Calculated properties

According to r2SCAN, a complex of nitrogen at the oxygen position and a zinc vacancy in ZnO (zinc oxide) (remark: N_O–v_Zn can rearrange into a lower defect) has a metastable double donor level (2+/+) above Ev of -0.03 eV, a metastable donor level (+/0) above Ev of 0.99 eV, a metastable acceptor level (0/-) above Ev of 0.66 eV and a metastable double acceptor level (-/2-) above Ev of 0.75 eV.

At the PBE0 level, hydrogen at an interstitial site in alpha-quartz silica shows a metastable donor level (+/0) above Ev of 5.96 eV and a metastable acceptor level (0/-) above Ev of 5.08 eV.

At the HSE06 level, Zn on Ga's site next to a vacancy of O in InGaZnO4 in P2/m (an ordered alloy) shows a metastable acceptor level (0/-) above Ev of 2.83 eV and a metastable acceptor level (0/-) below Ec of 0.15 eV.

At the r2SCAN level, a complex of fluorine at an interstitial site and fluorine at an interstitial site in 4H-silicon carbide in #186 shows a metastable donor level (+/0) above Ev of -0.18 eV, a metastable acceptor level (0/-) above Ev of 1.48 eV and a metastable double acceptor level (-/2-) above Ev of 1.69 eV.

At the r2SCAN level, phosphorus at the silicon position in hafnon (hafnium silicate) (remark: some electrons of P_Si(-5) may be the host's own; P_Si(-5) may not be converged) shows a metastable transition level (4-/5-) above Ev of 5.66 eV.

At the r2SCAN level, a complex of a zinc vacancy and a zinc vacancy in ZnTe (zinc telluride) (remark: v_Zn–v_Zn can rearrange into a lower defect) shows a metastable double acceptor level (-/2-) above Ev of 0.36 eV.

According to r2SCAN, a complex of a germanium vacancy and an oxygen vacancy in hexagonal germania (remark: the host may rearrange around v_Ge–v_O(-4); v_Ge–v_O(-4) may not be converged; v_Ge–v_O can rearrange into a lower defect) has a metastable transition level (3-/4-) above Ev of 4.20 eV.

According to HSE06, a complex of hafnium at the yttrium position and an yttrium vacancy in cubic yttria (remark: the host may rearrange around Hf_Y–v_Y(+1)) has a metastable donor level (+/0) above Ev of 1.86 eV and a metastable donor level (+/0) below Ec of 3.80 eV.

At the HSE06 level, a complex of phosphorus at the nitrogen position and a gallium self-interstitial in GaN (gallium nitride) shows a metastable triple donor level (3+/2+) above Ev of 2.09 eV, a metastable triple donor level (3+/2+) below Ec of 1.10 eV, a metastable double donor level (2+/+) above Ev of 1.86 eV and a metastable double donor level (2+/+) below Ec of 1.34 eV.

According to HSE06, a complex of a substitutional phosphorus dopant and a substitutional silicon dopant in diamond (carbon) has a metastable donor level (+/0) above Ev of 4.71 eV, a metastable donor level (+/0) below Ec of 0.59 eV, a metastable acceptor level (0/-) above Ev of 4.57 eV and a metastable acceptor level (0/-) below Ec of 0.73 eV.

At the r2SCAN level, a complex of nitrogen at the oxygen position and yttrium at the hafnium position in monoclinic hafnia in #14 shows a metastable acceptor level (0/-) above Ev of 1.11 eV and a metastable double acceptor level (-/2-) above Ev of 1.31 eV.

At the r2SCAN level, Ge on La's site next to interstitial H in hexagonal La2O3 in P-3m1 (remark: the host may rearrange around Ge_La–H_i(0)) shows a metastable donor level (+/0) above Ev of 1.78 eV and a metastable acceptor level (0/-) above Ev of 3.92 eV.

At the r2SCAN level, Cl on O's site next to Sc on Zr's site in monoclinic ZrO2 in P21/c (remark: the host may rearrange around Cl_O–Sc_Zr(+4)) shows a metastable transition level (4+/3+) above Ev of -0.42 eV.

At the HSE06 level, a complex of carbon at the oxygen position and tin at the gallium position in β-gallium(III) oxide in #12 shows a metastable donor level (+/0) above Ev of 3.24 eV, a metastable donor level (+/0) below Ec of 0.94 eV, a metastable acceptor level (0/-) above Ev of 3.11 eV and a metastable acceptor level (0/-) below Ec of 1.08 eV.

At the HSE06 level, a complex of nitrogen at the oxygen position and nitrogen at the oxygen position in MgO (magnesium oxide) shows a metastable double donor level (2+/+) above Ev of 2.40 eV, a metastable double donor level (2+/+) below Ec of 4.15 eV, a metastable donor level (+/0) above Ev of 2.36 eV, a metastable donor level (+/0) below Ec of 4.18 eV, a metastable acceptor level (0/-) above Ev of 2.17 eV and a metastable acceptor level (0/-) below Ec of 4.37 eV.

According to PBE0, a complex of lanthanum at the hafnium position and tungsten at the hafnium position in ordered Hf0.5Zr0.5O2 in #7 (ordered alloy) has a metastable triple acceptor level (2-/3-) above Ev of 5.42 eV.

At the r2SCAN level, a complex of a substitutional carbon dopant and copper at an interstitial site in Si (silicon) (remark: C_Si–Cu_i(0) is lower with its parts further apart) shows a metastable donor level (+/0) above Ev of 0.63 eV.

According to HSE06, a vacancy of O next to interstitial H in bixbyite In2O3 in Ia-3 has a metastable triple donor level (3+/2+) above Ev of 2.26 eV and a metastable triple donor level (3+/2+) below Ec of 0.34 eV.

At the r2SCAN level, N on Se's site next to a vacancy of Se in zinc-blende ZnSe in F-43m shows a metastable donor level (+/0) above Ev of 1.80 eV and a metastable acceptor level (0/-) above Ev of 0.84 eV.

According to HSE06, a complex of fluorine at the sulfur position and hydrogen at an interstitial site in 2H-molybdenum disulphide has a metastable double donor level (2+/+) above Ev of 0.37 eV and a metastable double donor level (2+/+) below Ec of 1.07 eV.

According to HSE06, a complex of gallium at the silicon position and hydrogen at an interstitial site in zinc-blende Si0.5Ge0.5 (ordered alloy) has a metastable double acceptor level (-/2-) above Ev of 0.52 eV and a metastable double acceptor level (-/2-) below Ec of 0.57 eV.

At the r2SCAN level, Si on Al's site next to Si on Al's site in wurtzite AlN in P63mc shows a metastable double donor level (2+/+) above Ev of 4.41 eV and a metastable donor level (+/0) above Ev of 4.06 eV.

At the r2SCAN level, a complex of nitrogen at the phosphorus position and an indium vacancy in InP (indium phosphide) (remark: N_P–v_In(+3) can rearrange into a lower defect; the host may rearrange around N_P–v_In(+3); N_P–v_In can rearrange into a lower defect) shows a metastable triple donor level (3+/2+) above Ev of 0.25 eV.

According to HSE06, a complex of an oxygen vacancy and a titanium vacancy in rutile (titanium dioxide) (remark: sensitive to the host's soft mode; the host may rearrange around v_O–v_Ti(0)) has a metastable acceptor level (0/-) above Ev of 1.29 eV and a metastable acceptor level (0/-) below Ec of 2.09 eV.